Zr2TiB6 (space group R-3m) by PET-OMAD-S (machine-learned potential) -> volume of the conventional unit cell (hexagonal axes, Z = 3) 258.2 Å³
zinc blende tin carbide by PBEsol -> volume of the conventional unit cell (8 atoms) 127.6 Å³
molybdenite (molybdenum disulfide) (space group P63/mmc) by r2SCAN+rVV10 -> volume of the conventional unit cell 108.4 Å³, number of atoms in the cell 6
ordered Mg0.5Hg0.5Te (space group Pmn21) by AM05 -> cell volume (8 atoms) 257.7 Å³
CoAgInSb (space group Pmn21) by PBEsol -> volume of the conventional unit cell (Z = 2) 150.3 Å³
KTlO2 (space group R-3m) by r2SCAN -> volume of the unit cell (hexagonal axes, 12 atoms) 189.6 Å³, volume per atom 15.80 Å³
GaSc2Au (space group Fm-3m) by PET-OMAD-S (machine-learned potential) -> conventional cell volume (16 atoms) 298.5 Å³, volume per atom 18.66 Å³
Ta4PtZn2 (space group Immm) by r2SCAN -> volume of the conventional unit cell 229.7 Å³, number of formula units Z 2
Th2FeRuC2H2 (space group Pmmm) by r2SCAN -> volume of the unit cell 107.6 Å³, number of atoms in the cell 8
bismuth arsenate (space group Pbcn) by LDA -> volume of the conventional unit cell 306.8 Å³, number of formula units Z 4
CaMg2AsBi (space group P3m1) by PBEsol -> volume of the unit cell (Z = 1) 130.5 Å³, volume per atom 26.09 Å³
MoNi7 (space group P-6m2) by optB86b-vdW -> volume of the conventional unit cell (8 atoms) 89.15 Å³